DFT results

Compound  Symmetry  System  Functional  Result
LaZr2F11  Ibam  at 300 K  r2SCAN  intragrain lattice thermal conductivity along a for a grain size of 100 nm 1.2 W m-1 K-1; lattice thermal conductivity along the b axis within a single 100 nm grain 1.1 W m-1 K-1; c-axis κ_ph within one 100 nm crystallite 0.65 W m-1 K-1
Ba3Ti2O7  I4/mmm  (001) surface, ending in BaO over TiO2  r2SCAN  direction-averaged surface stress (tensile positive) 1.1 N/m
HfScTi₂P₂  P4mm, #99  -  RPA@r2SCAN  formation energy referenced to the P4/nmm phases of ScTiP and HfTiP -4.255 meV per atom
Ti₂O₃  Immm, #71  -  HSE06  computed minimum vertical gap between the valence and conduction bands 1.60 eV
Ba₂Y₃Si₂O₈F₅  Pba2, #32  -  r2SCAN  main Raman peak position 874 cm-1; integrated intensity of the strongest Raman line as a percentage of the total 11; scattering efficiency per unit path length and solid angle of the strongest Raman peak 12 ×10⁻⁹ per cm per sr; summed Raman efficiency ΣS_i (all peaks) 110 ×10⁻⁹ per cm per sr; directionally averaged high-frequency permittivity 2.89
RbFeMo₂O₈  P3̄m1, #164  -  r2SCAN  cell volume per atom 17.5 Å³/atom
TbNiZn  P6̄2m, #189  -  r2SCAN  interband contribution to ε_2 at 0.5 eV 106; interband contribution to ε_2 at 0.75 eV 56; interband contribution to ε_2 at 1 eV 37; interband contribution to ε_2 at 1.25 eV 31; interband contribution to ε_2 at 1.5 eV 20; interband contribution to ε_2 at 2 eV 18
CaIn₂Se₄  Cccm, #66  temperature: 300 K  r2SCAN+rVV10  frequency at 50% cumulative lattice thermal conductivity for 100 nm grains 45 cm-1; frequency at 90% cumulative lattice thermal conductivity for 100 nm grains 115 cm-1
SrCeScO4  Cmc21  -  r2SCAN+U  saturation magnetization 0.11 T
Sc₆TeO₁₂  R3̄, #148  -  r2SCAN  cell volume per atom 11.4 Å³/atom
CoCO₃  Cmcm, #63  -  HSE06  computed bandgap 4.70 eV
orthorhombic LaYO3  Pnma  -  HSE06  computed minimum vertical gap between the valence and conduction bands 6.34 eV; computed band-gap energy (incl. SOC) 6.31 eV